formula	symmetry	method	electrons' deformation potential [eV]
CuAu-ordered InAlAs2	#115	strained cells' levels (r²SCAN, without spin-orbit coupling)	6.7